First-principles data

Al₅CuLaMo (space group C2) was studied in PBEsol+DMFT, where its γel equals 9.168 mJ/(mol K²).
amorphous C58H23Si13N6 at 2.253 g/cm³ was studied in r²SCAN+rVV10 (remark: a learned potential made the glass), where its vibrational entropy (300 K) equals 0.817 k_B per atom and its zero-point energy equals 179 meV per atom.
Ba₂GaPd₆Si (space group C2/m) was studied in r²SCAN, where its E_hull equals 23 meV per atom, its cohesive energy equals 4.31 eV per atom, its total density of states (TDOS) at EF equals 0.36 per eV per atom, its unenhanced Sommerfeld coefficient γ equals 8.4 mJ/(mol K²) and its crystallographic density Dx equals 7.84 g/cm3.
Bi₂Cl₁₂Cs₄Mn (space group R3̄m) was studied in r²SCAN+U+rVV10, where its lattice vibrational entropy at 50 K equals 192 J/(mol K), its lattice vibrational entropy at 100 K equals 410 J/(mol K), its lattice vibrational entropy at 200 K equals 695 J/(mol K), its lattice vibrational entropy at 298 K equals 874 J/(mol K), its lattice vibrational entropy at 600 K equals 1201 J/(mol K) and its lattice vibrational entropy at 1000 K equals 1440 J/(mol K).